GW (G₀W₀@r²SCAN) run on α-rhombohedral B finished: computed VBM–CBM gap = 2.1 eV; vs experimental value: B (phase not stated): band gap 1.55 eV (298 K)
AM05 run on Cd6S2SeTe3 (#8), (001) biaxial strain, ε = +2% finished: V/N = 31 Å3/atom
DFT-r2SCAN run on BeLa2O4 (#62) finished: net spin moment = 0.0 μ_B/atom
DFT-PBEsol run on Bi6O8S (#148) (remark: doubtful) finished: hole effective mass mh* harmonically averaged over directions = 1.628 mₑ
DFT-HSE06 run on Sr2N2I (C2/c) finished: magnitude of the largest N magnetic moment within atomic spheres = 0.14 μB
DFT-HSE06 run on SnZnAg2S4 (#121) finished: HSE06 minimum same-k energy spacing from the lowest conduction band to the next near the conduction band minimum (up to 5 eV) = 2.10 eV
DFT-HSE06 run on γ-InSe, indium vacancy, position 3a, x/a = 0, y/b = 0, z/c = 0 (remark: further charges may be stable) finished: acceptor level (0/-) above Ev = 0.04 eV, acceptor level (0/-) below Ec = 1.11 eV
DFT-r2SCAN run on SrCaB5O9Cl·H2O (P1) finished: electron effective mass me* at 11° to [1−10] = 0.49 mₑ, electron effective mass me* at 18° to [110] = 0.56 mₑ, electron m* at 15° relative to the a–b plane normal = 0.65 mₑ
DFT-r2SCAN run on InZnIrRh (#216) finished: computed VBM–CBM gap = 0.0 eV
DFT-r2SCAN run on GaMgSr (#129) finished: g(EF) = 0.55 per eV per atom
DFT-r2SCAN run on Sr6CaHf(BO3)6 (R-3) finished: sum of the elastic compliance constants s11 and s12 at 0 K = 8.41 1/TPa, compliance coefficient S13 (0 K) = -2.24 1/TPa, compliance coefficient S33 (0 K) = 7.96 1/TPa
DFT-r2SCAN run on Al3RuSc12 (#123) finished: Curie temperature (Tc) = 245 K, T_ord (mean field) = 325 K, Weiss constant θ = 211 K, energy width of the spin-wave spectrum = 182 meV